First-principles data

- ordered In₁.₅Al₀.₅O₃ in R3: DFT (LDA) conventional cell volume (hexagonal axes) 335.1 Å³, number of atoms in the cell 30
- Ta₃FeRu₂ in Cmmm: DFT-r2SCAN volume of the unit cell (Z = 2) 184.3 Å³
- LiNbTe₂ in P6₃/mmc: optB88-vdW unit-cell volume 184.9 Å³, number of atoms in the cell 8
- KTa6Si6N15 in P-62m: DFT-r2SCAN cell volume (28 atoms) 335.2 Å³
- rock-salt ScN in Fm-3m: PET-OMAD-S (machine-learned potential) unit-cell volume 89.09 Å³, number of atoms in the cell 8
- PbBrF in P4/nmm: revTPSS unit cell volume 133.1 Å³, number of formula units Z 2
- Cu2STe in R3m: DFT (LDA) unit-cell volume (hexagonal axes, 12 atoms) 234.4 Å³
- Li₄MnH₆ in Im-3m: DFT-r2SCAN unit-cell volume (Z = 2) 199.5 Å³
- Ru₃Zn₂Si in P2/m: DFT-PBEsol conventional cell volume (Z = 1) 77.45 Å³
- IrNi₄ in I4/m: PET-OMat-S (machine-learned potential) unit cell volume (10 atoms) 115.8 Å³
- CaF2-type NiSi₂: DFT-PBEsol unit cell volume (Z = 4) 157.4 Å³, volume per atom 13.12 Å³
- Fe₁₃Mn₃ in P4/mmm: MEAM (force field) volume of the unit cell (16 atoms) 189.2 Å³